Simulation summary

optB88-vdW run on BaSrTi2O6 (Fm-3m) finished: unit cell volume = 502.7 Å³, number of atoms in the cell = 40
r2SCAN meta-GGA run on HfZr3N4 (P4/mmm) finished: volume of the unit cell (8 atoms) = 95.54 Å³
MACE-MPA-0 (machine-learned potential) run on orthorhombic Bi2Se3 finished: volume of the conventional unit cell = 601.3 Å³, number of atoms in the cell = 20
MACE-MPA-0 (machine-learned potential) run on Mg2Co3Ni3C2 (P-4m2) finished: volume of the conventional unit cell (Z = 1) = 108.6 Å³, volume per atom = 10.86 Å³
EAM (force field) run on AlCu (R-3m) finished: volume of the unit cell (hexagonal axes) = 77.90 Å³, number of formula units Z = 3
r2SCAN+rVV10 run on Na3Tl3CaBr8 (R-3m) finished: volume of the conventional unit cell (hexagonal axes) = 1447 Å³, number of formula units Z = 3
r2SCAN+SOC run on CaLa2Zn (Immm) finished: unit-cell volume (Z = 2) = 252.4 Å³, volume per atom = 31.54 Å³
r2SCAN meta-GGA run on Li2CaNpS4 (I-4m2) finished: volume of the unit cell = 336.5 Å³, number of formula units Z = 2
r2SCAN meta-GGA run on Sr3FeAlO7 (I4mm) finished: unit cell volume (Z = 2) = 289.4 Å³, volume per atom = 12.06 Å³
GGA-PBEsol run on InGa3NSb3 (P3m1) finished: conventional cell volume (Z = 1) = 204.0 Å³
r2SCAN+rVV10 run on Mg2HfSn2Se8 (P4_3) finished: unit cell volume = 1371 Å³, number of atoms in the cell = 52
rSCAN run on MoRu3Al2 (P4/mmm) finished: unit cell volume (Z = 1) = 82.48 Å³, volume per atom = 13.75 Å³
GGA-PBE run on Pb3HfNb2O9 (Cmmm) finished: unit-cell volume (Z = 2) = 415.5 Å³
r2SCAN meta-GGA run on CsRaF3 (R3c) finished: cell volume V (hexagonal axes) = 794.4 Å³, number of atoms in the cell = 30
MACE-MPA-0 (machine-learned potential) run on rock-salt CdO finished: volume of the conventional unit cell = 108.8 Å³, number of formula units Z = 4
HISS run on ScNi3B2 (P6/mmm) finished: cell volume = 61.08 Å³, number of atoms in the cell = 6, volume per atom = 10.18 Å³
SevenNet-l3i5 (machine-learned potential) run on ScAlN2 (P4/mmm) finished: volume of the conventional unit cell = 40.80 Å³, number of formula units Z = 1, volume per atom = 10.20 Å³
DFT-LDA run on Sc3HfRu8 (R3m) finished: conventional cell volume (hexagonal axes, 36 atoms) = 557.7 Å³
r2SCAN meta-GGA run on Cu2W4O11Te2 (Ccce) finished: unit cell volume = 1216 Å³, number of atoms in the cell = 76
r2SCAN meta-GGA run on LaRhSb (Pnma) finished: unit cell volume (12 atoms) = 282.2 Å³, volume per atom = 23.52 Å³
PBE+D3(BJ) run on WMoSe4 (P-6m2) finished: cell volume V = 118.8 Å³, number of atoms in the cell = 6
GGA-PBEsol run on Zr2RuZn2 (I4/mmm) finished: volume of the unit cell = 169.6 Å³, number of atoms in the cell = 10, volume per atom = 16.96 Å³
r2SCAN meta-GGA run on LiBaScTeO6 (F-43m) finished: unit cell volume (Z = 4) = 481.8 Å³
r2SCAN meta-GGA run on TaMoCN (P-6m2) finished: unit-cell volume = 86.07 Å³, number of atoms in the cell = 8, volume per atom = 10.76 Å³
r2SCAN meta-GGA run on Cs (Fm-3m) finished: unit-cell volume = 498.0 Å³, number of atoms in the cell = 4
r2SCAN meta-GGA run on shandite-type Ni3Pb2Se2 (R-3m) finished: unit cell volume (hexagonal axes) = 396.9 Å³, number of formula units Z = 3
PET-MAD-S 1.6 (machine-learned potential) run on CdAs (F-43m) finished: conventional cell volume (Z = 4) = 221.0 Å³
r2SCAN+SOC run on WN (P6_3mc) finished: unit cell volume (4 atoms) = 46.70 Å³
r2SCAN meta-GGA run on HfZr2Pd4Sb4 (I-42m) finished: cell volume V (Z = 2) = 502.3 Å³, volume per atom = 22.83 Å³
PET-OMat-S (machine-learned potential) run on PdNiSi2 (Pmn21) finished: volume of the unit cell = 109.1 Å³, number of formula units Z = 2
DFT-LDA run on SbCl3 (P-31m) finished: conventional cell volume = 218.0 Å³, number of formula units Z = 2
r2SCAN meta-GGA run on Rb2Os3TaO12 (R-3m) finished: cell volume V (hexagonal axes, 54 atoms) = 798.1 Å³